Computed values

ordered W0.5Mo0.5 (P4_2/mmc) was studied in SCAN+rVV10, where its cell volume V (8 atoms) equals 126.1 Å³.

Within r2SCAN+rVV10, Ta2Co2GaSb (tantalum cobalt gallium antimonide) (I-42d) is found to have a cell volume V of 387.4 Å³ and a number of formula units Z of 4.

Ge3CSi12 (I-4m2) was studied in PBEsol, where its cell volume V (Z = 2) equals 612.5 Å³.

Within PBEsol, In3AlN4 (indium aluminum nitride) (Pm) is found to have a cell volume V of 114.5 Å³, a number of formula units Z of 1 and a volume per atom of 14.31 Å³.

Hg3AsO4I (P2_1/m) was studied in HSE06+D3, where its cell volume V equals 387.2 Å³ and its number of formula units Z equals 2.

Pt4AgTiCu4 intermetallic (Pmmm) was studied in r2SCAN+SOC, where its cell volume V equals 139.8 Å³ and its number of formula units Z equals 1.

Li2Cu2US4 (lithium copper uranium sulfide) (C2/m) was studied in r2SCAN, where its cell volume V equals 337.0 Å³ and its number of formula units Z equals 2.

Within r2SCAN, TiCo intermetallic (Pnma) is found to have a cell volume V of 103.9 Å³, a number of atoms in the cell of 8 and a volume per atom of 12.98 Å³.